DFT results

Mo3Y2O12 [P-42_1m], yttrium-site magnesium; r²SCAN with HSE06 band edges; 0–0 transition energy for electron capture starting from charge state 0 3.63 eV; Franck-Condon shift d_FC for capture of an electron by a center of charge 0 1.11 eV; mean phonon energy of the q → q − 1 electron-capture transition with q = 0 82 meV; HR factor S, lower limit (e⁻ capture, charge state 0) 13.5; classical NMP barrier (e⁻ capture, initial charge state 0) 1.43 eV; emission peak energy for radiative electron capture in charge state 0 2.52 eV